Calculated properties

- RbCa$_{2}$NpO$_{6}$ (R3): r2SCAN average Rb Bader charge 0.85 e, average Ca Bader charge 1.61 e, average Np Bader charge 2.87 e, average O Bader charge -1.16 e
- Cd3Hg2Se5 (R3m), -1% biaxial strain in the (10-10) plane: CAM-B3LYP+SOC calculated smallest valence-to-conduction band gap at the same k-point 2.733 eV